Computed values

1. SrSc2O4 [Pnma], interstitial Sc: HSE06 trap level Et − Ev (3+/2+) 3.80 eV, trap depth Ec − Et (3+/2+) 1.36 eV
2. triclinic C6H5K2NaO7 [P-1], Cl-on-O substitution, 2i position, fractional coordinates 0.41, 0.09, 0.2: HSE06 trap level Et − Ev (1+/0) 3.28 eV, trap depth Ec − Et (1+/0) 2.96 eV, trap level Et − Ev (0/1-) 4.09 eV, trap depth Ec − Et (0/1-) 2.15 eV
3. monoclinic PrHo3S6 [P2_1/m], Mn-on-Ho substitution, 2e Wyckoff site, (x, y, z) = (0.16, 0.25, 0.59): HSE06 (remark: 4f levels left out) trap level Et − Ev (1+/0) 0.11 eV, trap depth Ec − Et (1+/0) 1.68 eV, trap level Et − Ev (0/1-) 0.24 eV, trap depth Ec − Et (0/1-) 1.55 eV
4. monoclinic ZrO2, defect pair of a Hf-on-Zr substitution and a Sc-on-Zr substitution: HSE06 trap level Et − Ev (2+/0) 0.24 eV, trap depth Ec − Et (2+/0) 4.97 eV, trap level Et − Ev (0/1-) 0.58 eV, trap depth Ec − Et (0/1-) 4.63 eV
5. amorphous GeO2, In on Ge's site, mean over sites: r²SCAN (remark: the same calculation in HSE06 failed its lab check; a learned potential made the glass) trap level Et − Ev (0/1-) 1.07 eV
6. trigonal Hf2(CN2)N2 [P-3m1], Tm-on-Hf substitution: r2SCAN with HSE06 band edges (remark: 4f levels left out) trap level Et − Ev (1+/1-) 0.39 eV, trap depth Ec − Et (1+/1-) 3.16 eV
7. orthorhombic Y3AlO6 [Cmc2_1], O monovacancy, on the 8b lattice site at 0.16, 0.02, 0.27: DD-RSH-CAM (remark: further charges may be stable) trap level Et − Ev (2+/1+) 4.45 eV, trap depth Ec − Et (2+/1+) 3.07 eV, trap level Et − Ev (1+/0) 5.39 eV, trap depth Ec − Et (1+/0) 2.12 eV, trap level Et − Ev (0/1-) 6.73 eV, trap depth Ec − Et (0/1-) 0.78 eV
8. Hf3O3N2 [Cmcm], interstitial Hf: HSE06 (remark: further charges may be stable) trap level Et − Ev (4+/3+) 2.75 eV, trap depth Ec − Et (4+/3+) 1.82 eV, trap level Et − Ev (3+/2+) 3.00 eV, trap depth Ec − Et (3+/2+) 1.57 eV, trap level Et − Ev (2+/1+) 3.17 eV, trap depth Ec − Et (2+/1+) 1.41 eV
9. monoclinic HfO2 [P21/c], N on O's site next to Sr on Hf's site: r²SCAN trap level Et − Ev (3+/2+) 0.37 eV, trap level Et − Ev (1-/3-) 1.85 eV
10. tetragonal GeS2 [P4_2/nmc], Ga-on-Ge substitution: r2SCAN+rVV10 with HSE06 band edges (remark: further charges may be stable) trap level Et − Ev (0/1-) 0.80 eV, trap depth Ec − Et (0/1-) 1.46 eV
11. 2H-WS2 [P6_3/mmc], interstitial Zn: r2SCAN+rVV10 with HSE06 band edges (remark: further charges may be stable) trap level Et − Ev (2+/1+) 0.50 eV, trap depth Ec − Et (2+/1+) 1.08 eV, trap level Et − Ev (1+/0) 0.86 eV, trap depth Ec − Et (1+/0) 0.71 eV
12. amorphous Y2O3, Si on Y's site, mean over sites: HSE06 (remark: this method failed its lab check; a learned potential made the glass; the carrier often lies away from the defect) trap level Et − Ev (1+/0) 4.51 eV, trap depth Ec − Et (1+/0) 0.72 eV, trap level Et − Ev (0/1-) 3.94 eV, trap depth Ec − Et (0/1-) 1.29 eV
13. orthorhombic CuScSb2S5 [Cmc2_1], N-on-S substitution, site at 0 0.21 0.8, multiplicity 4, Wyckoff letter a: HSE06 trap level Et − Ev (0/1-) 0.03 eV, trap depth Ec − Et (0/1-) 1.55 eV
14. orthorhombic CaGa2S4 [Fddd], Ga-on-S antisite, site multiplicity 32, Wyckoff letter h, frac. coords 0.0 0.34 0.5: HSE06 (remark: further charges may be stable) trap level Et − Ev (3+/1+) 1.31 eV, trap depth Ec − Et (3+/1+) 2.64 eV, trap level Et − Ev (1+/1-) 2.60 eV, trap depth Ec − Et (1+/1-) 1.35 eV, trap level Et − Ev (1-/2-) 3.04 eV, trap depth Ec − Et (1-/2-) 0.91 eV
15. monoclinic BiMgVO5 [P2_1/c], Sn-on-Bi substitution: DD-RSH-CAM (remark: further charges may be stable) trap level Et − Ev (1+/1-) 3.17 eV, trap depth Ec − Et (1+/1-) 2.47 eV
16. orthorhombic CdZn3Se4 [Amm2], native Se interstitial: r2SCAN+rVV10 with HSE06 band edges trap level Et − Ev (1+/0) 0.19 eV, trap depth Ec − Et (1+/0) 1.84 eV